Simulation summary

ZnSnCl$_6$ (zinc tin chloride) in P312, trigonal
functional: WC
cell volume per atom: 22.0 A^3/atom

TiMoGe$_4$ (titanium molybdenum germanide) in F222, orthorhombic
functional: GGA-PBEsol
cell volume per atom: 15.2 A^3/atom

As$_2$BaO$_8$Ti in P-3, trigonal
functional: r²SCAN
cell volume per atom: 14.4 A^3/atom

Ca-La-Pd-Zn compound CaLa$_3$Pd$_2$Zn$_4$ in C2, monoclinic
functional: GGA-PBEsol
cell volume per atom: 21.9 A^3/atom